BaLa2S4 in Pnma by r2SCAN+rVV10 -> B/G 1.91, longitudinal sound velocity 4.49 km s⁻¹, transverse wave speed cT 2.49 km s⁻¹, mean sound velocity vm 2.77 km s⁻¹, Debye temperature 273 K, κ_min 0.58 W m⁻¹ K⁻¹
1T-hafnium ditelluride in P-3m1 by r2SCAN+rVV10 -> zero-point lattice expansion ΔV/V 0.29 % of volume, average atomic volume at 300 K 31.28 Å³/atom, density ρ at T = 300 K 7.67 g/cm³, bulk modulus K0 in the static approximation 25 GPa, bulk modulus K at T = 0 K 24 GPa, bulk modulus K at T = 300 K 22 GPa